[r2SCAN + spin-orbit coupling] rhombohedral Ba3O9Sc4 [R-3m], free carriers (electrons): Seebeck coefficient (1e+18 cm⁻³ doping, 300 K) = -683 uV/K, Seebeck coefficient (1e+19 cm⁻³ doping, 300 K) = -485 uV/K, Seebeck coefficient (1e+20 cm⁻³ doping, 300 K) = -290 uV/K, Seebeck coefficient (1e+21 cm⁻³ doping, 300 K) = -112 uV/K
[r2SCAN+rVV10] orthorhombic Ir2Si(001) on a rhombohedral KHoS2(0001) substrate: smallest cross-interface atomic separation = 3.29 Å, interface dipole barrier = 3.07 eV
[r2SCAN+U] rhombohedral F6SrW [R-3]: magnitude of ms(W) with SOC = 0.93 μ_B, net spin magnetic moment including spin–orbit interaction = 1.94 μB per formula unit
[SevenNet-0 (machine-learned potential)] rhombohedral Al8MgSr3 [R3m], Tl_Al (site 2 of 4), on 1 of 32 sublattice sites: substitutional energy = 0.05 eV
[r2SCAN+rVV10] tetragonal TiAl(110) on an orthorhombic RuSb2(010) substrate: smallest cross-interface atomic separation = 2.63 Å, interface dipole barrier = -0.45 eV
[GGA-PBEsol] monoclinic CaLi2S6Y3 [C2/m]: ΔEf = -2.01 eV atom⁻¹
[r²SCAN] trigonal AsCaO6Ta [P-31c], T/K = 300: median speed of heat-carrying phonons along the lowest-κ direction = 1.8 km s⁻¹, median relaxation time of heat-carrying phonons along the lowest-κ direction = 14 ps
[r2SCAN+rVV10] tetragonal GeIn2S [I-42d]: ΔE_hull = 33 meV atom⁻¹, cohesive energy Ec = 3.43 eV atom⁻¹, mass per unit volume = 5.07 g/cm^3
[r²SCAN] tetragonal BCa2N2 [I4/mmm]: μ0M = 0.11 T, spin polarization at EF = 74 %
[GGA-PBEsol] cubic NbRuTcV [F-43m]: ΔEf = -0.25 eV atom⁻¹
[LDA+SOC] CuAuLi8 [I41/a], -0.5% biaxial strain in the (001) plane: electronic DOS in a window of about ±0.4 eV centered on the Fermi energy = 0.353 states/eV per atom, E_strain = 0.065 meV atom⁻¹, average in-plane stress (σxx + σyy)/2 (tensile > 0) = -0.223 GPa
[r2SCAN + spin-orbit coupling] InN [F-43m], electrons (remark: The undoped crystal's own electrons and holes change the coefficient by 10 μV/K or more up to 10¹⁸ per cm³ at 300 K, up to 10¹⁹ at 600 K and up to 10¹⁹ at 900 K, and the second set's often at heavier doping and lower temperature too. Those values hang on the gap, and on giving electrons and holes the same relaxation time. r2SCAN can close a real gap. HSE06 gives these bands a gap of 0.48 eV): Seebeck coefficient (1e+18 cm⁻³ doping, 900 K) = -48 uV/K, Seebeck coefficient (1e+19 cm⁻³ doping, 900 K) = -66 uV/K
[r²SCAN] W deposited on InAlP2(110): interfacial energy γ = 1.61 J/m²
[HSE] triclinic GaPS3Se [P1], N_S, Wyckoff site 1a, x = 0.36, y = 0.86, z = 0.26 (remark: further charges may be stable): (0/-1) defect level above the top of the valence band = 0.72 eV, (0/-1) defect level below the bottom of the conduction band = 2.42 eV
[HSE] pyrite-type MgSe2, S_Se: (0/-1) defect level above the top of the valence band = 2.25 eV, (0/-1) defect level below the bottom of the conduction band = 0.39 eV, (-1/-2) defect level above the top of the valence band = 2.36 eV, (-1/-2) defect level below the bottom of the conduction band = 0.27 eV
[HSE] CuIr2O6 [P42/mnm]: computed lowest direct bandgap = 0.51 eV
[r2SCAN+U] trigonal KNiO2 [P-3m1]: ΔEf = -1.13 eV atom⁻¹
[r2SCAN+U] MgMnGa2O6 [R3], at 300 K: phononic part of the thermal conductivity = 12 W/(m·K), isotopically pure lattice thermal conductivity = 12 W/(m·K), lattice thermal conductivity at a crystallite size of 100 nm = 6.6 W/(m·K), lattice component of thermal diffusivity = 3.9 mm²/s, CV/V = 3.11 MJ/(m³ K), specific-heat-weighted anharmonic phonon linewidth in percent of frequency = 1.4
[r2SCAN+rVV10 with HSE06 band edges] orthorhombic GeS [Pnma], N on S's site: number of unpaired electrons (q = 0) = 1, number of unpaired electrons (q = -1) = 0.00
[r2SCAN+rVV10] triclinic Cl10Gd6Ru [P-1], 99Ru Mössbauer spectroscopy: δIS (Ru, rel. to Ru metal) = 0.66 mm/s, nuclear quadrupole coupling constant of ruthenium = -1.53 mm/s, Vzz(Ru) = -19.8 ×10²¹ V/m², Ru quadrupolar asymmetry parameter ηQ = 0.18
[r2SCAN+rVV10 with HSE06 band edges] Pmc21 AlGaN2(110) [wurtzite (10-10)] on P63/mmc GaSe(0001): valence band lineup (film measured from the substrate) = -1.05 eV, conduction band lineup (film measured from the substrate) = 1.55 eV
[r2SCAN+U+rVV10] triclinic Cl3V [P-1]: mean vibrational wavenumber of the V sublattice = 236 1/cm, mean vibrational wavenumber of the Cl sublattice = 197 1/cm
[r²SCAN] Yb2RhOsO6 [C2/m]: Yb 5d contribution to N(EF) in states per eV per Yb atom = 0.043, Yb 4f contribution to N(EF) in states per eV per Yb atom = 3.55, Rh 4d contribution to N(EF) in states per eV per Rh atom = 0.25, Os 5d contribution to N(EF) in states per eV per Os atom = 0.86, O 2p contribution to N(EF) in states per eV per O atom = 0.095
[r²SCAN] orthorhombic Pd3Si3Ti [Pnma]: cell volume per atom = 15.0 Å³ per atom
[r²SCAN] hexagonal CrIr5 [P-62m]: ΔEf = -0.09 eV atom⁻¹
[r²SCAN] SrSnSi [C2/m]: distance between nearest silicon atoms = 2.41 Å, shortest Sn–Si distance = 2.70 Å, shortest Sr–Si distance = 3.19 Å
[r²SCAN] hexagonal MnSe2Ti6 [P-62m]: Ti 3d contribution to N(EF) in states per eV per Ti atom = 0.75, Mn 3d contribution to N(EF) in states per eV per Mn atom = 0.52, Se 4p contribution to N(EF) in states per eV per Se atom = 0.032
[r2SCAN+rVV10] monoclinic Ag4Br5F2 [C2/m]: Vzz(F) = 3.59 ×10²¹ V/m², F quadrupolar asymmetry parameter ηQ = 0.32
[r²SCAN] rhombohedral InO12P3Zr2 [R-3c]: high-frequency dielectric constant = 3.21, ε_ionic = 22.0, refractive index n = 1.79, optical birefringence = 0.058, sub-bandgap reflectance = 0.080, electronic part of the polarisability (αel) = 27.2 Å³ per formula unit
[r2SCAN with HSE06 band edges] hexagonal AlBBaF2O3 [P-62c], V_Ba, in the growth environment that most promotes this defect: formation energy (charge +1, Fermi level at VBM) = 5.08 eV, formation energy (charge -1, Fermi level at VBM) = 6.54 eV, formation energy (charge -2, Fermi level at VBM) = 8.81 eV
[r²SCAN] orthorhombic Mg3O7Sn2 [Cmc21], (110)-oriented surface: surface energy = 1.67 J/m²
[r²SCAN] tetragonal GaGe2Nb5 [I4/mcm]: real relative permittivity (n² − k²) at 633 nm = 3.4, optical dielectric constant (imaginary part, 633 nm) = 24